DFT results

1. Y2ZnS4 in Fd-3m, neutral S vacancy: r2SCAN (remark: unsure) change of the net moment by a vacancy 0.00 μB
2. strontium ruthenium hydride (Sr<sub>5</sub>Ru<sub>3</sub>H<sub>16</sub>) in R3m, neutral Ru vacancy: r2SCAN change of the net moment by a vacancy 0.00 μB
3. Cu2BeGeSe4 in I-42m, neutral Se vacancy: r2SCAN change of the net moment by a vacancy 0.00 μB
4. lithium magnesium niobium oxide (Li<sub>3</sub>Mg<sub>2</sub>NbO<sub>6</sub>) in Fddd, neutral O vacancy: r2SCAN change of the net moment by a vacancy 0.00 μB
5. CaFe<sub>4</sub>(AsO<sub>4</sub>)<sub>2</sub>(SO<sub>4</sub>)<sub>4</sub> in P1, neutral O vacancy: r2SCAN+rVV10 change of the net moment by a vacancy 0.00 μB
6. gold bismuth antimonide (Au<sub>2</sub>BiSb<sub>3</sub>) in R-3, neutral Bi vacancy: r2SCAN+rVV10 change of the net moment by a vacancy 0.00 μB
7. InB3O6 in C2, neutral O vacancy: r2SCAN change of the net moment by a vacancy 0.00 μB